Calculated properties

TiPd2Au (space group Pmmn) was studied in r2SCAN, where its reflectivity at 450 nm equals 54 %, its reflectivity at 550 nm equals 54 %, its reflectivity at 633 nm equals 59 % and its reflectivity at 650 nm equals 60 %.
CoSn2O6 (space group P-3m1) was studied in r2SCAN+U+rVV10, where its theoretical minimum direct band gap equals 0.47 eV.
Within PBEsol, tetragonal Nb5Ge3 is found to have an average volume per atom of 16.5 Å³ per atom.
The Hg_{Cu} defect in CuHg2BS4 (space group I-4) (at the defect's most favorable μ limit) was studied in r2SCAN with HSE06 band edges (remark: further charges may be stable), where its formation energy at the VBM for charge state +1 equals -0.17 eV and its formation energy at the VBM for charge state 0 equals 1.07 eV.
Within r2SCAN+rVV10, Rb3Ac3PaSe8 (space group R-3m) is found to have a ΔEf of -1.98 eV atom⁻¹.
Within PBEsol with the coupling to phonons, Ti2Mo2C3 (space group C2/m) is found to have an electronic specific heat coefficient γ of 7.50 mJ/(mol K²).
AcGaWO6 (space group P312) was studied in r2SCAN, where its average volume per atom equals 13.8 Å³ per atom.
Within r2SCAN+U, Li2UNbO6 (space group P2_1/c) is found to have an electron effective mass at 14° from the normal to the ab plane of 1.3 m0, a conduction-band effective mass along b of 1.4 m0 and an effective mass mn* for electrons 14° away from the a axis of 2.1 m0.
Hole transport in KYGeS4 (space group P2_1) was studied in r2SCAN+SOC, where its peak relaxation-time-normalized power factor at 300 K equals 10 ×10¹⁰ W/(m K² s), its peak relaxation-time-normalized power factor at 600 K equals 18 ×10¹⁰ W/(m K² s) and its peak relaxation-time-normalized power factor at 900 K equals 25 ×10¹⁰ W/(m K² s).
KCu6P2 (space group P4/mmm) was studied in r2SCAN, where its ρλ along the worst axis equals 209 ×10⁻¹⁶ Ω m².
C13H12MnN8 (space group P-1) was studied in r2SCAN+rVV10, where its modulus of rigidity equals 4.1 GPa, its elastic modulus (E) equals 11.0 GPa, its Poisson's ratio (μ) equals 0.34, its ρ equals 1.64 g/cm³, its hydrostatic bulk modulus equals 9.2 GPa and its universal anisotropy equals 3.3.
LaTiTaO6 (space group Pna2_1) was studied in r2SCAN, where its average volume per atom equals 12.6 Å³ per atom.
Within r2SCAN+U, Y2AlVO6 (space group P2_1/c) is found to have a maximum phonon wavenumber of 722 cm⁻¹, an average phonon frequency of 377 cm⁻¹, a Debye temperature θD from the average phonon frequency of 724 K, a largest phonon band gap of 31 cm⁻¹, a zero-point energy of 70.2 meV/atom and a gravimetric heat capacity at constant volume (298 K) of 0.531 kJ/(kg K).
K3Na2TlCl6 (space group C2/m) was studied in r2SCAN+rVV10 shifted to the HSE06 gap, where its zero-frequency electronic refractive index equals 1.67, its clamped-ion dielectric permittivity ε(∞) equals 2.79, its real refractive index (589 nm) equals 1.70, its Δn(λ → ∞) equals 0.013, its refractive-index anisotropy at 589 nm equals 0.013 and its V-number equals 33.
Within r2SCAN+rVV10, KNaPaCl6 (space group P-31c) is found to have a K 3p electron count per atom (filled states) of 6.0, a VBM-referenced center of mass of the occupied K 3p partial DOS of -13.87 eV, a Pa 6d electron count per atom (filled states) of 2.1, a Pa 5f electron count per atom (filled states) of 1.8, a VBM-referenced center of mass of the occupied Pa 5f partial DOS of -1.62 eV and a Cl 3p electron count per atom (filled states) of 5.4.
Ca2ZnAsN (space group P2_1/m) (absolute temperature 600 K) was studied in r2SCAN, where its frequency ω at which the normalized cumulative κL of 100 nm grains reaches 50% equals 64 cm⁻¹ and its frequency ω at which the normalized cumulative κL of 100 nm grains reaches 90% equals 193 cm⁻¹.